DFT results

strontium molybdate(IV) (space group C2/m) by DFT-r2SCAN => mean distance from Mo to its 6 nearest neighbours 1.986 Å